Computed values

1. tetragonal BeCd₃S₄ in I-42m, hydrogen in an interstitial position: DD-RSH-CAM charge-state transition level (−1/+1) referenced to the VBM 2.60 eV, charge-state transition level (−1/+1) under the CBM 0.65 eV
2. monoclinic Al₁₄Mg₃O₂₄ in Cm: r2SCAN dE_g/dP 42.4 meV/GPa, calculated volume deformation potential of the band gap aV -8.52 eV, calculated derivative of the smallest direct gap with respect to ln V -8.47 eV, bulk modulus (K) 201 GPa
3. monolayer h-BN on a Cd(0001) electrode: r2SCAN+rVV10 work of separation without relaxation 0.317 J/m², vertical distance between the monolayer and the surface 3.628 angstrom, work function Φ of the contact 3.872 eV, change in vacuum level upon adsorption of the 2D material -0.450 eV
4. cubic InAs(111)A/rhombohedral Bi₂Te₂Se(0001) interface: r2SCAN+rVV10 ideal work of separation 0.38 J/m², closest atomic contact across the interface 3.20 angstrom
5. tetragonal RuHfSr₃O₇ in I4mm: r2SCAN transport spin polarization -54 %
6. rhombohedral ordered MgSe₀.₅S₀.₅ in R-3m, temperature: 900, bands: hse06, carriers: electrons, doping: 19: strained cells' stresses (r2SCAN+rVV10) longitudinal elastic constant supplied to AMSET 144 GPa
7. tetragonal CuPdHf in I4mm, (110) slab, 11.9-Å-thick slab: r2SCAN+SOC work function φ 4.41 eV
8. Sc3In4Si2 in P-62m: PBEsol lowest zone-center optical phonon frequency (negative if imaginary) 57.75 cm-1, 300 K lattice-scattering resistivity in the basal plane 63.89 μΩ cm, c-axis ρe-ph at 300 K 109.4 μΩ cm, electron-phonon coupling parameter 0.458, electron mean free path at 300 K 3.356 nm
9. TiTaFe2 in P4/mmm: r2SCAN ΔHf -0.13 eV/atom
10. trigonal SnInScI₆ in P312: r2SCAN+rVV10 hole eff. mass (ab plane) 0.97 m₀, hole effective mass along the c axis 3.4 m₀
11. CuAl2(P2O7)2 in P21/c: r2SCAN net magnetization 0.00 μB per atom
12. rhombohedral BaTlI₃ in R-3: r2SCAN+rVV10 Tl 6s PDOS per atom integrated over occupied states 2.0, occupied Tl 6s band centre relative to the VBM -3.82 eV, Tl 6p PDOS per atom integrated over occupied states 0.9, Ba 5p PDOS per atom integrated over occupied states 6.0, occupied Ba 5p band centre relative to the VBM -12.45 eV, I 5p PDOS per atom integrated over occupied states 5.6